Simulation summary

With DFT-PBEsol, we obtain for Li2SrNb2Se7 (I4/mmm) a unit-cell volume of 538.3 Å³ and a number of formula units Z of 2.
With GFN1-xTB (tight binding), we obtain for InGaAlP3 (P3m1) a unit-cell volume (6 atoms) of 139.3 Å³.
Calculations on V-phase Ti4Ni4Si7 with DFT-r2SCAN yield a unit-cell volume (Z = 4) of 767.4 Å³.
With r2SCAN+rVV10, we obtain for RbTcF5 (C2/c) a unit-cell volume of 450.5 Å³, a number of formula units Z of 4 and a volume per atom of 16.09 Å³.